Ca2Ir3PdAs4 (calcium iridium palladium arsenide) (No. 115)
functional: DFT-r2SCAN
energy above hull: 82 meV/atom
cohesive energy: 4.80 eV/atom
states at Fermi level: 0.38 per eV per atom
unenhanced Sommerfeld coefficient: 8.9 mJ/(mol K²)
density: 9.61 g/cm³
formation energy with spin-orbit coupling: -0.680 eV/atom

CoB (cobalt boride) (No. 141)
functional: PBEsol+DMFT
electronic heat capacity coefficient γ: 4.232 mJ/(mol K²)
experiment: CoB (Pnma): Sommerfeld coefficient 0.66 mJ/(mol K²)

Mn4Fe2SnSi (P-4m2)
functional: DFT-r2SCAN
energy above hull: 84 meV/atom
cohesive energy: 3.85 eV/atom
states at Fermi level: 0.48 per eV per atom
unenhanced Sommerfeld coefficient: 9.12 mJ/(mol K²)
density: 7.16 g/cm³
formation energy with spin-orbit coupling: -0.076 eV/atom

MnFeGe2 (P4/mmm)
functional: PBEsol+DMFT
electronic heat capacity coefficient γ: 16.784 mJ/(mol K²)